| formula | symmetry | method | remark | result |
|---|---|---|---|---|
| Rh5IrS8 | F-43m | DFT (r2SCAN) | metallic, and in good metals electrons carry most of the heat | B/G ratio 5.79; longitudinal sound velocity 5.24 km/s; transverse sound velocity 1.96 km/s; mean sound speed 2.23 km/s; Debye characteristic temperature 259 K; theoretical minimum κL 0.78 W/m·K |
| C₁₆H₃₆Cu₂F₁₂N₆O₄P₂ | P1̄ | r²SCAN+rVV10 | - | N–H nearest-neighbor distance 1.02 Å; H–C nearest-neighbor distance 1.09 Å; C–O nearest-neighbor distance 1.23 Å; P–F nearest-neighbor distance 1.61 Å; Cu–O nearest-neighbor distance 1.99 Å |
| RaLuAgS₃ | C2/m | DFT (r2SCAN) | - | E_hull 25 meV/atom; cohesive energy Ec 4.71 eV/atom; crystallographic density Dx 6.70 g cm⁻³; formation energy per atom including spin-orbit coupling -1.784 eV/atom |
| RbGd2CuS4 | Cmcm | DFT (r2SCAN) | - | rms displacement of Rb along the a axis at 298 K 0.110 Å; √⟨u_b²⟩ of Rb at 298 K 0.107 Å; root-mean-square displacement of rubidium along the c axis at 298 K 0.140 Å; rms displacement of Gd along the a axis at 298 K 0.080 Å; √⟨u_b²⟩ of Gd at 298 K 0.088 Å; root-mean-square displacement of gadolinium along the c axis at 298 K 0.086 Å |